We ran r²SCAN on potassium hydrogen selenite [P-1] and found that its mean phonon frequency (K) is 119 cm-1, its mean phonon frequency (H) is 1618 cm-1, its mean phonon frequency (Se) is 239 cm-1 and its mean phonon frequency (O) is 399 cm-1.